Q: What does r²SCAN+rVV10 give for La$_{4}$PS$_{3}$ [No. 221]?
A: The average QTAIM atomic volume of La is 22.5 Å3, the average QTAIM atomic volume of P is 31.6 Å3 and the average QTAIM atomic volume of S is 28.3 Å3.

Task: estimate the r²SCAN+rVV10 result for the tantalum telluride TaTe$_{2}$ [No. 160].
Answer: average QTAIM atomic volume of Ta 16.1 Å3 and average QTAIM atomic volume of Te 33.3 Å3

Q: What does DFT-r2SCAN give for intermetallic Nb$_{6}$MnRh [No. 200]?
A: The average QTAIM atomic volume of Nb is 16.5 Å3, the average QTAIM atomic volume of Mn is 16.1 Å3 and the average QTAIM atomic volume of Rh is 21.4 Å3.

Task: estimate the DFT-r2SCAN result for intermetallic Er$_{2}$Au$_{2}$Sn [No. 136].
Answer: average QTAIM atomic volume of Er 15.7 Å3, average QTAIM atomic volume of Au 26.3 Å3 and average QTAIM atomic volume of Sn 28.6 Å3

Q: What does DFT-r2SCAN give for stannite Cu$_{2}$CdSnSe$_{4}$?
A: The average QTAIM atomic volume of Cu is 15.6 Å3, the average QTAIM atomic volume of Cd is 21.9 Å3, the average QTAIM atomic volume of Sn is 22.2 Å3 and the average QTAIM atomic volume of Se is 30.3 Å3.

Task: estimate the DFT-r2SCAN result for intermetallic MnCo$_{4}$Al$_{5}$ [No. 123].
Answer: average QTAIM atomic volume of Mn 16.1 Å3, average QTAIM atomic volume of Co 18.1 Å3 and average QTAIM atomic volume of Al 5.8 Å3

Task: estimate the r²SCAN+rVV10 result for the rubidium bismuth uranium selenide Rb$_{3}$BiU$_{3}$Se$_{8}$ [No. 166].
Answer: average QTAIM atomic volume of Rb 29.4 Å3, average QTAIM atomic volume of Bi 24.1 Å3, average QTAIM atomic volume of U 22.2 Å3 and average QTAIM atomic volume of Se 38.4 Å3

Task: estimate the r²SCAN+rVV10 result for Na2Sr3Br8 [C2/m].
Answer: average QTAIM atomic volume of Na 10.5 Å3, average QTAIM atomic volume of Sr 19.3 Å3 and average QTAIM atomic volume of Br 45.9 Å3